First-principles data

r2SCAN+U predicts that TiTcO4 (space group I-4m2) (remark: not an altermagnet) has a maximum spin polarization of the current over all directions of 0.00 %, a maximum altermagnetic splitting ΔE$_{max}$ of 0.00 eV and an avg. altermagnetic splitting ΔE$_{avg}$ of 0.000 eV.
DFT (r2SCAN) gives YbMnSiO5 (space group P-1) (remark: not an altermagnet) a maximum spin polarization of the current over all directions of 0.00 %, a maximum altermagnetic splitting ΔE$_{max}$ of 0.00 eV and an avg. altermagnetic splitting ΔE$_{avg}$ of 0.000 eV.
r2SCAN+U gives Sm$_2$MnTiO$_6$ (space group #14) (remark: not an altermagnet) a maximum spin polarization of the current over all directions of 0.00 %, a maximum altermagnetic splitting ΔE$_{max}$ of 0.00 eV and an avg. altermagnetic splitting ΔE$_{avg}$ of 0.000 eV.